formula, space group, method, result
C7Ta4WZr2, Cm, PET-MAD-S 1.6 (machine-learned potential), conventional cell volume 321.7 Å³; number of formula units Z 2
ordered Ba3Si0.5Ge0.5O5, I-42m, GGA-PBEsol, conventional cell volume 605.0 Å³; number of atoms in the cell 36
ordered In0.8Al0.2Sb0.8As0.2, Imm2, SevenNet-l3i5 (machine-learned potential), conventional cell volume (20 atoms) 674.9 Å³
SnSi5N8, F-43m, HSE, conventional cell volume 502.0 Å³; number of atoms in the cell 56; volume per atom 8.965 Å³